Calculated properties

Nb9O21(PO4) (C2) by DFT-r2SCAN → elastic stiffness constant C46 0.0 GPa
Cu2ScCrO4 (P-3m1), at 600 K by r2SCAN+U → size of cubic forces relative to harmonic forces in per cent for classical thermal motion 24, percentage contribution of four-phonon processes to the scattering of heat-carrying phonons 20, percentage of κ_lat carried by phonon coherences 3
TlThF5 (P21/c) by DFT-r2SCAN → theoretical density 7.65 g/cm³, ΔE vs. competing phases -6 meV/atom, energy of cohesion 5.52 eV atom⁻¹
Co(OH)Cl (P63mc) by r2SCAN+U+rVV10 → separation of the two highest valence bands in the VBM spin channel 0.00 eV
orthorhombic perovskite barium plutonate by r2SCAN+U → energy above hull (E_hull) 0.0 meV/atom, theoretical density 8.43 g/cm³ [lab value: BaPuO3 (perovskite type): density = 8.385 g/cm³ (X-ray cell volume)]
CaPd4Sn12 (Im-3) by DFT-r2SCAN → calcium electric field gradient (Vzz) 0.00 ×10²¹ V/m², palladium electric field gradient (Vzz) 1.35 ×10²¹ V/m², Pd quadrupolar asymmetry parameter ηQ 0.00, unsigned quadrupole coupling constant (QCC) of Pd 21.5 MHz, highest zero-field quadrupole resonance frequency of the Pd nuclei 6.44 MHz, tin electric field gradient (Vzz) -7.93 ×10²¹ V/m²
HfPt2Ni (P4/mmm) by SG4 → theoretical bandgap energy 0.00 eV
tetradymite-type Sb2Te2Se (R-3m), N on Se's site, in the growth that favours it most by r2SCAN+rVV10 with HSE06 band edges → defect formation energy at mid-gap 2.72 eV
NbRh5Si (P4/mmm), Rh_Si^{0} defect, 28-atom cell, from the pure elements by DFT-r2SCAN → defect formation energy 5.03 eV
K3Y2ScS6 (C2/m), at 600 K by r2SCAN+rVV10 → κL,a 2.5 W/mK, lattice thermal conductivity along [010] 2.2 W/mK, κ_lat (c axis) 1.5 W/mK
La5SiTe4 (I4/m) by MACE-MPA-0 (machine-learned potential) → ΔHf -1.48 eV atom⁻¹
MgCd2Te3 (P3m1), Bi substituting for Te (site 3 of 6), 1 in 18 by BEEF-vdW (remark: doubtful: the moment doesn't fit the electron count, so bands are partly filled on this k-mesh) → cell spin magnetic moment 0.556 μ_B, largest local spin magnetic moment μ_spin 0.121 μ_B
TbS2 (terbium disulfide) (P4/nmm) by DFT-r2SCAN (remark: 4f levels left out) → theoretical bandgap energy 0.00 eV
Ca2Pd2Al (Immm) by DFT-r2SCAN → calcium electric field gradient (Vzz) -2.40 ×10²¹ V/m², Ca quadrupolar asymmetry parameter ηQ 0.46, unsigned quadrupole coupling constant (QCC) of Ca 2.37 MHz, highest zero-field quadrupole resonance frequency of the Ca nuclei 0.496 MHz, palladium electric field gradient (Vzz) -10.9 ×10²¹ V/m², Pd quadrupolar asymmetry parameter ηQ 0.46
Ba6ZrS8 (Fm-3m) by DFT-r2SCAN → bulk modulus B 43 GPa
Ba2PdZn6Al (R-3m) by DFT-r2SCAN → volume 22.5 Å3/atom
LaMg2Au4Zn (R-3m) by DFT-r2SCAN → average Bader volume per La atom 22.7 Å3, average Bader volume per Mg atom 6.1 Å3, average Bader volume per Au atom 28.4 Å3, average Bader volume per Zn atom 12.5 Å3
LaSbTe (Pnma) by r2SCAN+rVV10 → density of states at the Fermi energy including spin-orbit interaction 0.05 per eV per atom
Y2AgNi3Ge4 (C222), Si_Ge defect (site 2 of 3), 1 in 12 by HSEsol → near-Fermi-level density of states (DOS, window half-width ≈ 0.4 eV) 0.327 states/eV per atom
BaGeB2Se6 (P1) by DFT-r2SCAN (remark: signs depend on the cell's orientation) → electro-optic tensor element r22 5.08 pm/V, electro-optic tensor element r11 2.79 pm/V, electro-optic tensor element r53 -2.69 pm/V, electro-optic tensor element r31 -2.50 pm/V, electro-optic tensor element r61 -1.86 pm/V, electro-optic tensor element r13 1.70 pm/V
ZnBeTe2 (Pmc21) by r2SCAN and r2SCAN+rVV10 (remark: signs depend on the cell's orientation) → electro-optic tensor element r33 -2.22 pm/V, electro-optic tensor element r23 1.03 pm/V, electro-optic tensor element r51 0.83 pm/V, electro-optic tensor element r42 0.82 pm/V, electro-optic tensor element r13 0.74 pm/V
Ba2AmTaO6 (R-3) by DFT-r2SCAN → effective mass of holes in the a–b plane 3.5 m0, c-axis hole effective mass 4.2 m0
AgCuZrS3 (Cmcm) by DFT-r2SCAN (remark: elastically unstable) → elastic stiffness constant C44 9.6 GPa, elastic stiffness constant C55 26.7 GPa, elastic stiffness constant C66 -9.9 GPa
NdAsO4 (neodymium arsenate) (I41/amd) by DFT-HSE06 (remark: 4f levels left out) → theoretical lowest direct bandgap 6.11 eV, theoretical band gap including spin-orbit coupling 6.11 eV
TiPoO4 (Pnc2) by r2SCANh → ΔHf -2.17 eV atom⁻¹
Ra2MnCl6 (P21/c) by r2SCAN+U+rVV10 → Mn-projected spin moment magnitude from a calculation with spin-orbit coupling 4.47 μ_B
BaSrCa2Sb2O (I4mm) by r2SCAN+rVV10 → m*_DOS (electrons) 0.29 m0, effective density of states in the conduction band at room temperature 4e+18 per cm³, E_CB2 − E_CB1 1.00 eV, effective mass (holes) 0.32 m0, m*_DOS,h 1.0 m0, effective density of states for holes at room temperature 2.6e+19 per cm³
LaRuSi (P4/nmm) by DFT-r2SCAN → unscreened plasma frequency 3.5 eV, root-mean-square Fermi velocity 0.37 ×10⁶ m/s, ħω_ln 12 meV, α²F(ω)/ω-weighted RMS phonon energy 19 meV, EPC constant λ × second moment of the phonon energy ⟨ω²⟩ 180 meV², energy below which phonons contribute 50% of the EPC constant λ 12 meV
CdCuO2 (I-42d) by DFT-PBEsol → ΔHf -0.69 eV atom⁻¹
Li2CaUCl8 (P-1) by r2SCAN+U shifted to the HSE06 gap → direct absorption onset at α = 1 μm⁻¹ 4.57 eV, theoretical absorption onset energy minus bandgap 1.29 eV, direct absorption onset at α = 10 μm⁻¹ 4.96 eV, linear absorption coefficient (direct transitions, 589 nm) 0.00 per μm, η_max of an ideal 0.5 μm thick solar cell (direct transitions only) 0.2 %
NbPd12In3 (P4/mmm) by DFT-r2SCAN → real part ε1 of the complex permittivity for 633 nm light -10, optical dielectric constant (imaginary part, 633 nm) 32
(NH4)2(N2H6)(SO4)2 (P-1) by r2SCAN+rVV10 → bulk modulus B 28 GPa